WC gives YAlN2 (R-3m) a unit cell volume (hexagonal axes) of 135.5 Å³ and a number of formula units Z of 3. r²SCAN+rVV10 predicts that chalcopyrite CdSnAs2 (I-42d) has a conventional cell volume (16 atoms) of 447.5 Å³. PBE gives ScCoGa5 (P4/mmm) a unit-cell volume (Z = 1) of 114.2 Å³. r²SCAN gives Ta6Co16Si7 (Fm-3m) a unit cell volume (116 atoms) of 1376 Å³ and a volume per atom of 11.86 Å³. r²SCAN gives TiPtIn (P63/mmc) a volume of the conventional unit cell of 104.3 Å³ and a number of formula units Z of 2. r²SCAN gives NaSrCu2P2 (P-6m2) a unit cell volume (6 atoms) of 118.6 Å³. rVV10 predicts that ZrMoS3Te (P3m1) has a conventional cell volume of 132.1 Å³ and a number of atoms in the cell of 6. r²SCAN gives NaInO2 (I41/amd) a cell volume (Z = 4) of 193.3 Å³. r²SCAN+U+rVV10 gives RbCrCl3 (C2/c) a unit cell volume (20 atoms) of 518.8 Å³. r²SCAN predicts that SmGa3(BO3)4 (R32) has a unit cell volume (hexagonal axes, 60 atoms) of 582.0 Å³. r²SCAN gives NbPdSi (Pnma) a unit cell volume (Z = 4) of 180.9 Å³ and a volume per atom of 15.07 Å³. r²SCAN gives Li3Pa2US6 (C2/m) a unit cell volume of 495.6 Å³ and a number of atoms in the cell of 24. PBEsol gives Ta2N (I41/amd) a unit cell volume of 155.5 Å³, a number of atoms in the cell of 12 and a volume per atom of 12.95 Å³. PBE predicts that Rb2NiO2 (I4/mmm) has a conventional cell volume (Z = 2) of 237.4 Å³ and a volume per atom of 23.74 Å³. MS1 gives Ti4InSiC2 (P-6m2) a volume of the unit cell of 111.7 Å³ and a number of atoms in the cell of 8. r²SCAN predicts that ScIrSn4 (I4/mcm) has a unit cell volume (Z = 4) of 542.2 Å³ and a volume per atom of 22.59 Å³. r²SCAN+rVV10 gives Ta3O6N (Cc) a unit cell volume of 476.0 Å³, a number of formula units Z of 4 and a volume per atom of 11.90 Å³. PBEsol gives V3Ag4 (P6/mmm) a unit-cell volume (7 atoms) of 105.5 Å³ and a volume per atom of 15.07 Å³. PBEsol gives Ti3PtSi4 (Pm) a conventional cell volume of 116.2 Å³ and a number of formula units Z of 1. r²SCAN+rVV10 gives AuMo2S4Br (Pmc21) a unit-cell volume of 337.4 Å³ and a number of atoms in the cell of 16. B3LYP gives rock-salt VN (Fm-3m) a unit cell volume of 75.28 Å³, a number of atoms in the cell of 8 and a volume per atom of 9.410 Å³. MACE-MPA-0 (machine-learned potential) gives CoPt2Zn (P4mm) a cell volume V (Z = 1) of 56.21 Å³. SOGGA11 gives BaMnNiP2 (I-4m2) a conventional cell volume of 189.9 Å³ and a number of atoms in the cell of 10. r²SCAN predicts that Ta4Nb7 (P-1) has a unit cell volume (Z = 1) of 198.4 Å³. PBE gives L10 PdHg a cell volume V (Z = 1) of 36.27 Å³. PET-OMAD-S (machine-learned potential) predicts that InGa2AlAs4 (P-4m2) has a unit cell volume (8 atoms) of 192.8 Å³. r²SCAN gives CoB (P6/mmm) a unit cell volume (Z = 9) of 146.7 Å³ and a volume per atom of 8.150 Å³. r²SCAN+rVV10 gives C9H8Br2O3 (P21) a unit cell volume of 473.4 Å³ and a number of formula units Z of 2. r²SCAN predicts that CsV4O10 (C2/m) has a unit cell volume (30 atoms) of 430.2 Å³. PET-OMAD-S (machine-learned potential) gives SnCSi6 (P-42m) a volume of the conventional unit cell of 148.1 Å³ and a number of atoms in the cell of 8. SevenNet-l3i5 (machine-learned potential) predicts that ScCuIn (P63/mmc) has a unit cell volume (6 atoms) of 112.8 Å³ and a volume per atom of 18.80 Å³. PBEsol+D3(BJ) predicts that zinc-blende ZnO has a cell volume V (8 atoms) of 91.96 Å³ and a volume per atom of 11.49 Å³.